Calculated properties

Q: What does rVV10 give for tetragonal KO2 [I4/mmm]?
A: The spin moment of oxygen is 0.33 μB.